Simulation summary

With r2SCAN, we obtain for a dilute Hg solute in HgNb15N16 (Fmm2) a dopant solution energy of 5.22 eV, a dopant solution energy at the solubility limit of 5.22 eV and a volume change per dopant atom of 6.4 Å3. With r2SCAN, we obtain for a dilute Ta solute in TaHf₁₅Ge₁₆ (No. 8) a dopant solution energy of -0.01 eV, a dopant solution energy at the solubility limit of 1.03 eV, a volume change per dopant atom of -3.9 Å3 and a solute-vacancy binding energy of 0.26 eV.